Q: What does r²SCAN+rVV10 give for glassy Ge17Sb18Te65 (remark: a learned potential made the glass; this method failed its lab check; its conductivities tend to be low)?
A: The κ_AF at 100 K is 0.146 W m⁻¹ K⁻¹, the κ_AF at 150 K is 0.152 W m⁻¹ K⁻¹, the κ_AF at 200 K is 0.154 W m⁻¹ K⁻¹, the κ_AF at 250 K is 0.155 W m⁻¹ K⁻¹, the κ_AF at 400 K is 0.156 W m⁻¹ K⁻¹ and the κ_AF at 500 K is 0.156 W m⁻¹ K⁻¹.